DFT results

Q: What does r2SCAN+rVV10 give for (NH4)4(H6TeO6)2(P4O12)·2H2O in P-1?
A: The EFG tensor eigenvalue V_zz for Te is -3.27 ×10²¹ V/m² and the quadrupole asymmetry parameter for tellurium is 0.51.

Q: What does r²SCAN give for RhCoKSe3 in P21/m?
A: The EFG tensor eigenvalue V_zz for K is -1.30 ×10²¹ V/m², the quadrupole asymmetry parameter for potassium is 0.55, the magnitude of the K quadrupole coupling constant is 1.90 MHz, the maximum potassium nuclear quadrupole resonance (NQR) frequency is 0.996 MHz, the EFG tensor eigenvalue V_zz for Co is -4.46 ×10²¹ V/m² and the quadrupole asymmetry parameter for cobalt is 0.53.

Q: What does r2SCAN+rVV10 give for ordered Mg0.5Cd0.5SnAs2 in I-4?
A: The EFG tensor eigenvalue V_zz for Mg is 0.37 ×10²¹ V/m², the quadrupole asymmetry parameter for magnesium is 0.00, the magnitude of the Mg quadrupole coupling constant is 1.80 MHz, the maximum magnesium nuclear quadrupole resonance (NQR) frequency is 0.541 MHz, the EFG tensor eigenvalue V_zz for Cd is 1.58 ×10²¹ V/m² and the quadrupole asymmetry parameter for cadmium is 0.00.

Task: estimate the r²SCAN result for Sc4SbPSe2 in P2/m.
Answer: EFG tensor eigenvalue V_zz for Sb 1.46 ×10²¹ V/m², quadrupole asymmetry parameter for antimony 0.77, magnitude of the Sb quadrupole coupling constant 19.1 MHz, maximum antimony nuclear quadrupole resonance (NQR) frequency 5.25 MHz, EFG tensor eigenvalue V_zz for P 0.29 ×10²¹ V/m² and quadrupole asymmetry parameter for phosphorus 0.88

Task: estimate the r²SCAN result for Pd2AgO4 in C2/m.
Answer: EFG tensor eigenvalue V_zz for Ag -12.6 ×10²¹ V/m² and quadrupole asymmetry parameter for silver 0.41

Q: What does r²SCAN give for Ga2K2As2O7 in Imm2?
A: The EFG tensor eigenvalue V_zz for Ga is -2.78 ×10²¹ V/m², the quadrupole asymmetry parameter for gallium is 0.72, the magnitude of the Ga quadrupole coupling constant is 11.5 MHz, the maximum gallium nuclear quadrupole resonance (NQR) frequency is 6.22 MHz, the EFG tensor eigenvalue V_zz for As is -24.6 ×10²¹ V/m² and the quadrupole asymmetry parameter for arsenic is 0.12.

Q: What does r²SCAN give for Zn4Mg6La in P-6m2?
A: The EFG tensor eigenvalue V_zz for La is -3.32 ×10²¹ V/m², the quadrupole asymmetry parameter for lanthanum is 0.00, the magnitude of the La quadrupole coupling constant is 16.5 MHz and the maximum lanthanum nuclear quadrupole resonance (NQR) frequency is 3.54 MHz.

Q: What does r2SCAN+U give for VBaAs2O8 in P21/c?
A: The EFG tensor eigenvalue V_zz for Ba is 9.24 ×10²¹ V/m², the quadrupole asymmetry parameter for barium is 0.41, the magnitude of the Ba quadrupole coupling constant is 52.7 MHz, the maximum barium nuclear quadrupole resonance (NQR) frequency is 27.1 MHz, the EFG tensor eigenvalue V_zz for V is 7.78 ×10²¹ V/m² and the quadrupole asymmetry parameter for vanadium is 0.18.

Task: estimate the r²SCAN result for Pd12InGa3 in P4/mmm.
Answer: EFG tensor eigenvalue V_zz for In 0.97 ×10²¹ V/m², quadrupole asymmetry parameter for indium 0.00, magnitude of the In quadrupole coupling constant 18.0 MHz and maximum indium nuclear quadrupole resonance (NQR) frequency 3.01 MHz

Q: What does r2SCAN+rVV10 give for C7H13NO8 in P21?
A: The EFG tensor eigenvalue V_zz for N is 2.80 ×10²¹ V/m², the quadrupole asymmetry parameter for nitrogen is 0.70, the magnitude of the N quadrupole coupling constant is 1.38 MHz and the maximum nitrogen nuclear quadrupole resonance (NQR) frequency is 1.28 MHz.

Task: estimate the r²SCAN result for CdIrNaH6 in F-43m.
Answer: EFG tensor eigenvalue V_zz for Na 0.00 ×10²¹ V/m², EFG tensor eigenvalue V_zz for Ir 0.00 ×10²¹ V/m², EFG tensor eigenvalue V_zz for Cd 0.00 ×10²¹ V/m², EFG tensor eigenvalue V_zz for H 1.21 ×10²¹ V/m², quadrupole asymmetry parameter for hydrogen 0.01 and magnitude of the H quadrupole coupling constant 0.084 MHz

Q: What does r²SCAN give for Ni9Ba2B6 in R-3c?
A: The EFG tensor eigenvalue V_zz for Ba is 21.6 ×10²¹ V/m², the quadrupole asymmetry parameter for barium is 0.00, the magnitude of the Ba quadrupole coupling constant is 123 MHz, the maximum barium nuclear quadrupole resonance (NQR) frequency is 61.6 MHz, the EFG tensor eigenvalue V_zz for B is 0.24 ×10²¹ V/m² and the quadrupole asymmetry parameter for boron is 0.86.